DFT results

NaCaScCl6 (space group P-31c, no. 163)
functional: r2SCAN+rVV10 shifted to the HSE06 gap
n_o(589 nm): 1.75
refractive index for 589 nm light polarised parallel to the c-axis: 1.73

SrGe2F11 (space group Ima2, no. 46)
functional: r2SCAN shifted to the HSE06 gap
refractive index along the a axis at 589 nm: 1.40
refractive index for 589 nm light polarised parallel to the b-axis: 1.37
refractive index for 589 nm light polarised parallel to the c-axis: 1.71

K2AgMnBr5 (space group Cmc21, no. 36)
functional: r2SCAN+U+rVV10 shifted to the HSE06 gap
refractive index along the a axis at 589 nm: 1.88
refractive index for 589 nm light polarised parallel to the b-axis: 1.88
refractive index for 589 nm light polarised parallel to the c-axis: 1.87

SrLaON (space group R3m)
functional: r2SCAN shifted to the HSE06 gap
n_o(589 nm): 2.43
refractive index for 589 nm light polarised parallel to the c-axis: 2.30

C12H16F6O6 (space group P21212)
functional: r2SCAN+rVV10 shifted to the HSE06 gap
refractive index along the a axis at 589 nm: 1.52
refractive index for 589 nm light polarised parallel to the b-axis: 1.48
refractive index for 589 nm light polarised parallel to the c-axis: 1.52

Rb2SrOs2O7 (space group I4/mmm, no. 139)
functional: r2SCAN shifted to the HSE06 gap
n_o(589 nm): 3.11
refractive index for 589 nm light polarised parallel to the c-axis: 2.62

tetragonal dimagnesium cobalt pentahydride
functional: r2SCAN shifted to the HSE06 gap
n_o(589 nm): 2.56
refractive index for 589 nm light polarised parallel to the c-axis: 3.13

Na2CaUO4 (space group P2/m, no. 10)
functional: r2SCAN+U shifted to the HSE06 gap
refractive index at 589 nm for light polarized at 30° to a: 1.81
refractive index (589 nm, 11° from c): 1.97
refractive index for 589 nm light polarised parallel to the b-axis: 2.09

Tl2Y2PaS6 (space group C2/m, no. 12)
functional: r2SCAN+rVV10 shifted to the HSE06 gap
RI (λ = 589 nm, ⊥ ab plane): 2.46
refractive index along the a axis at 589 nm: 2.82
refractive index for 589 nm light polarised parallel to the b-axis: 2.85

Cu2WO5 (space group C2/m, no. 12)
functional: r2SCAN shifted to the HSE06 gap
refractive index (589 nm, 3° from c): 2.07
refractive index for 589 nm light polarised parallel to the b-axis: 2.13
index of refraction at 589 nm approximately perpendicular to the bc-plane: 2.14

LiAc2NbO6 (space group P21/c, no. 14)
functional: r2SCAN shifted to the HSE06 gap
refractive index (589 nm, 22° from c): 2.12
refractive index for 589 nm light polarised parallel to the b-axis: 2.13
refractive index at 589 nm for light polarized at 13° to a: 2.14

K2CdPdO4 (space group P2/m, no. 10)
functional: r2SCAN shifted to the HSE06 gap
refractive index (589 nm, 30° from c): 2.16
refractive index at 589 nm for light polarized at 12° to a: 2.51
refractive index for 589 nm light polarised parallel to the b-axis: 2.58